Q: What does r2SCAN+U give for InCrSbO6 [P42nm]?
A: The rms thermal displacement of O atoms parallel to c at 298 K is 0.067 Å and the rms thermal displacement of O atoms normal to the c axis at 298 K is 0.079 Å.

Q: What does r2SCAN+rVV10 give for P4mm PbTiO3(100) on I4/mmm Bi2O2Se(101)?
A: The work of separation (WoS) is 0.99 J m-2, the minimum atom–atom distance between film and substrate is 1.89 Å and the potential step due to the interface dipole is 0.88 eV.

Task: estimate the r2SCAN with HSE06 band edges result for O vacancy in Zn4V2O9 [P21] (site 2a at 0.01 0.18 0.08, in the growth that favours it most) (remark: further charges may be stable).
Answer: defect formation energy at mid-gap 0.27 eV

Task: estimate the PET-OMAD-S (machine-learned potential) result for Ca2Cu4Mg [I4/mcm].
Answer: bulk modulus B 50 GPa

Task: estimate the r2SCAN result for LaCu2ZnAl [I-4m2].
Answer: mean Bader basin volume V_Bader of La 22.2 Å^3, mean Bader basin volume V_Bader of Cu 20.1 Å^3, mean Bader basin volume V_Bader of Zn 16.8 Å^3 and mean Bader basin volume V_Bader of Al 12.8 Å^3

Q: What does r2SCAN with HSE06 band edges give for Co_{Mo} in double perovskite CaMoO6Sr2?
A: The emission linewidth at 300 K for hole capture by the -2 charge state is 0.52 eV.

Task: estimate the r2SCAN result for In4Sc3Y [Pmma].
Answer: net spin moment 0.00 μ_B/atom

Task: estimate the r2SCAN+U result for Ba2F8W [C2/m].
Answer: electron effective mass 27.00 m₀

Task: estimate the r2SCAN+rVV10 result for BaMgPSbSr [Cmc21].
Answer: energy above the hull (EAH) 19 meV/atom, cohesive energy (E_coh) 3.67 eV/atom, density ρ 4.17 g/cc and ΔHf (incl. SOC) -1.202 eV/atom

Q: What does HSE06 give for Mg4RuCu3 [P4/mmm]?
A: The formation energy per atom is -0.08 eV/atom.

Task: estimate the r2SCAN+rVV10 result for C18H54B2P2Si4 [P-1].
Answer: C24 -1.6 GPa, C25 0.9 GPa, C26 2.0 GPa, C34 -3.7 GPa, C35 3.6 GPa and C36 -2.3 GPa

Q: What does HSE06 give for Cs2USeBr5 [I4mm]?
A: The theoretical smallest direct band-gap energy Eg,dir is 2.40 eV.

Q: What does r2SCAN give for GaAlN2 [Pmmn] (+1.5% shear strain between [010] and [001])?
A: The lowest optical phonon frequency at Γ (imaginary shown as negative) is 168.2 1/cm, the lattice thermal conductivity at 300 K, averaged over x, y and z is 18.55 W m-1 K-1 and the average κL at 300 K (isotopically pure) is 18.67 W m-1 K-1.

Task: estimate the r2SCAN+rVV10 result for Ta2C(0001) on 4H SiC(0001)A (remark: this method failed a lab check: work of separation).
Answer: work of separation (WoS) 5.52 J m-2

Q: What does r2SCAN give for La3Pt4 [R-3]?
A: The relative change in cell parameter a (%) for a relative volume change of 1% is 0.38 and the relative change in cell parameter c (%) for a relative volume change of 1% is 0.23.

Q: What does r2SCAN give for lacunar spinel AlMo4S8 [F-43m]?
A: The modulus of rigidity (G) is 54.6 GPa, the Young's modulus E is 138 GPa, the Poisson coefficient is 0.27, the density ρ is 4.73 g/cc, the modulus of hydrostatic compression is 98.3 GPa and the universal anisotropy index (5G_V/GR + KV/KR − 6) is 0.09.